Rb3KMg2Cl8 (#164); r2SCAN+rVV10; valence-band hole effective mass within the ab plane 29 m₀; mh* (∥ c) 35 m₀